Task: estimate the optB86b-vdW result for TiBi<sub>2</sub>H [R3m].
Answer: density 9.51 g/cm³, energy above competing phases 64 meV/atom and states at Fermi level 0.50 per eV per atom

Task: estimate the r²SCAN+rVV10 result for non-crystalline Hf<sub>0.9</sub>Al<sub>0.05</sub>Si<sub>0.05</sub>O<sub>0.79</sub>N<sub>0.79</sub> (remark: a learned potential made the glass).
Answer: density 9.59 g/cm³

Task: estimate the optB86b-vdW result for ZrSe<sub>5</sub> [Cmcm].
Answer: density 5.14 g/cm³, energy above competing phases 19 meV/atom and states at Fermi level 0.01 per eV per atom

Q: What does r2SCAN give for amorphous Ti70B30 (remark: a learned potential made the glass)?
A: The density is 4.48 g/cm³.